DFT results

## Ti4ZnInN2 (space group P-6m2), -3% uniaxial strain parallel to [1-100]
DFT-r2SCAN results
mean lateral strain ε_lat: 0.671 %

## Ca2HgSn (space group Fm-3m)
DFT-r2SCAN results
rigidity modulus: 31.2 GPa
Young modulus: 74.1 GPa
Poisson's ratio ν: 0.19
ρ_calc: 5.93 g/cm^3
B: 39.8 GPa
universal elastic anisotropy index: 0.01

## BaMg2P2 (space group P-3m1), Al on Mg's site, in the growth that favours it most
r2SCAN+rVV10 with HSE06 band edges results
energy of formation for net charge +1 with the electron chemical potential at the VBM: -1.28 eV
energy of formation for net charge 0 with the electron chemical potential at the VBM: 0.48 eV

## Zr3Sb2 (space group R-3m)
DFT (LDA) results
electronic DOS in a window of about ±0.2 eV centered on the Fermi energy: 0.875 states/eV per atom

## CaCuP2O7 (space group P-1)
r2SCAN shifted to the HSE06 gap results
n(589 nm, E ⊥ ab): 1.62
principal refractive index at 589 nm (21° from a): 1.72
refractive index n at 13° from [010] (λ = 589 nm): 1.74

## ZrSn2S3Se3 (space group R3)
r2SCAN+D3(BJ) results
formation enthalpy: -0.86 eV/atom

## GaAl3N2P2 (space group P3m1)
PET-OMAD-S (machine-learned potential) results
bulk modulus: 111 GPa

## InTaS2 (space group P-6m2)
DFT-r2SCAN results
D(E_F) with spin-orbit interaction: 0.33 per eV per atom

## B2 YZn (space group Pm-3m)
DFT-r2SCAN results
wavelength of the reflectance dip: 390 nm
R_min at the reflectivity dip: 46 %

## YAlCO (space group P63mc)
DFT-r2SCAN results
m_e* (∥ ab): 0.38 mₑ
electron effective mass along c: 1.6 mₑ

## Sr5Ge2N6(1 1 0) slab (space group C2/c), terminated by N over Sr, GeN, Sr, N and Sr, from the bulk band edges
DFT-r2SCAN results
surface electron affinity χ: 0.86 eV

## BaSrTiRuO6 (space group F-43m), +4.5% uniaxial strain along [111], other dimensions held
MS-PBEl results
total magnetic moment per atom: 0.20 μB/atom